| crystal | space group | functional | result |
|---|---|---|---|
| La2CoHfO6 | P21/c | r2SCAN+U | VB1–VB2 splitting in the spin channel of the VBM 0.00 eV |
| 2D heterostructure PtS2/PtTe2 | - | HSE06 with r2SCAN's spin-orbit shift | calculated energy gap of the bottom layer 0.646 eV; calculated energy gap of the top layer 2.62 eV |
| AuBa | Pnma | DFT-r2SCAN | ε″ (interband, 0.5 eV) 48; ε″ (interband, 0.75 eV) 36; ε″ (interband, 1 eV) 29; ε″ (interband, 1.25 eV) 20; ε″ (interband, 1.5 eV) 12; ε″ (interband, 2 eV) 7.2 |
| Cu4Pd5Mg | P4/mmm | DFT-r2SCAN | zz component of the Mg electric-field-gradient tensor in its principal axis system 0.04 ×10²¹ V/m² |